Computed values

formula & symmetry & method & remark & result \\
\hline
Ta5W2 & C2/m & PET-OMat-S (machine-learned potential) & - & unit cell volume 246.5 Å³; number of formula units Z 2 \\
κ-Fe3AlC & - & PBEsol & - & unit cell volume 51.17 Å³; number of formula units Z 1 \\
CsAg2PaTe4 & C2/m & r2SCAN & - & unit cell volume 578.2 Å³; number of atoms in the cell 16 \\
K2AlGaSe4 & C2 & PET-OMat-S+D3(BJ) (machine-learned potential) & - & unit cell volume 459.6 Å³; number of atoms in the cell 16 \\
ZrTi3N4 & Pmmm & r2SCAN & - & unit cell volume 81.63 Å³; number of atoms in the cell 8; volume per atom 10.20 Å³ \\
CdPbO3 & R-3 & HSE06 & - & unit cell volume (hexagonal axes) 420.2 Å³; number of atoms in the cell 30 \\
InAsS & P2_1/m & r²SCAN+rVV10 & - & unit cell volume (Z = 2) 143.1 Å³ \\
B2 CaTl & - & r2SCAN & - & unit cell volume 57.28 Å³; number of atoms in the cell 2; volume per atom 28.64 Å³ \\
AuGaS2 & I-42d & BEEF-vdW & - & unit cell volume 357.0 Å³; number of atoms in the cell 16 \\
NbRuPtPd & Pmmm & TM & - & unit cell volume 59.68 Å³; number of formula units Z 1 \\
RbBeSb & P-6m2 & r2SCAN & - & unit cell volume (3 atoms) 89.40 Å³ \\
Nb6V3O11 & P-3m1 & r²SCAN+U & - & unit cell volume 229.4 Å³; number of formula units Z 1; volume per atom 11.47 Å³ \\
VW3Se8 & Pmm2 & optPBE-vdW & - & unit cell volume (12 atoms) 258.5 Å³ \\
27R-SiC & R3m & r2SCAN & - & unit cell volume (hexagonal axes, Z = 27) 557.8 Å³; volume per atom 10.33 Å³ \\
In4Se3S & R3m & r²SCAN+D3(BJ) & - & unit cell volume (hexagonal axes) 689.6 Å³; number of formula units Z 3 \\
KZrO3 & C2/m & SevenNet-0 (machine-learned potential) & - & unit cell volume (Z = 4) 299.4 Å³ \\
B2 VRu & - & PBEsol & - & unit cell volume 26.21 Å³; number of formula units Z 1 \\
ScTi2N3 & Immm & PET-OMAD-S (machine-learned potential) & - & unit cell volume 117.6 Å³; number of formula units Z 2 \\
Ca2NiRhSb2 & Ibam & r2SCAN & - & unit cell volume (Z = 4) 538.8 Å³ \\
Al5InGa2P2As6 & Pm & GFN1-xTB (tight binding) & - & unit cell volume 358.6 Å³; number of atoms in the cell 16; volume per atom 22.41 Å³ \\
TiRhPdAg & Pmmm & PBEsol & - & unit cell volume (4 atoms) 58.78 Å³ \\
CaWSe4 & I4_1/a & PET-MAD-S 1.6 (machine-learned potential) & - & unit cell volume 659.0 Å³; number of formula units Z 4 \\
GaAl2As2Sb & P3m1 & r²SCAN+rVV10 & - & unit cell volume (6 atoms) 148.3 Å³ \\
Al4Cr3Te10 & R3m & r²SCAN+rVV10 & - & unit cell volume (hexagonal axes, 102 atoms) 2964 Å³ \\
TaZn3 & P6_3/mmc & SevenNet-l3i5 (machine-learned potential) & - & unit cell volume (Z = 4) 244.2 Å³ \\
SbB3O6 & C2 & PBE & - & unit cell volume (Z = 2) 238.0 Å³ \\
half-Heusler NbRhSn & - & MS2 & - & unit cell volume 231.4 Å³; number of atoms in the cell 12 \\
Ti2CoNi & Amm2 & SevenNet-0 (machine-learned potential) & - & unit cell volume (Z = 4) 216.5 Å³ \\
Bi4O7 & Pnma & r²SCAN+rVV10 & - & unit cell volume (Z = 4) 667.0 Å³ \\
In2AlGaSe4 & P1 & PBEsol & - & unit cell volume 206.6 Å³; number of formula units Z 1; volume per atom 25.83 Å³ \\
gamma-MnSe & - & PET-OMat-S (machine-learned potential) & not the ground state & unit cell volume 104.6 Å³; number of atoms in the cell 4; volume per atom 26.15 Å³ \\
Au6Sn2BiSb3 & Amm2 & r2SCAN & - & unit cell volume 567.3 Å³; number of formula units Z 2 \\